DFT results

r²SCAN predicts that MgPtGa5 [P4/mmm] has an average Bader volume of Mg of 5.9 Å3, an average Bader volume of Pt of 23.6 Å3 and an average Bader volume of Ga of 18.7 Å3.

r²SCAN gives Co2NiPtAl4 [R-3m] an average Bader volume of Co of 16.4 Å3, an average Bader volume of Ni of 18.7 Å3, an average Bader volume of Pt of 26.4 Å3 and an average Bader volume of Al of 5.4 Å3.

r²SCAN predicts that Mg6Pt5Zn [P2/m] has an average Bader volume of Mg of 5.3 Å3, an average Bader volume of Pt of 27.7 Å3 and an average Bader volume of Zn of 18.4 Å3.

r²SCAN gives MgTiPd2Ga2 [P-3m1] an average Bader volume of Mg of 5.8 Å3, an average Bader volume of Ti of 11.1 Å3, an average Bader volume of Pd of 22.6 Å3 and an average Bader volume of Ga of 16.7 Å3.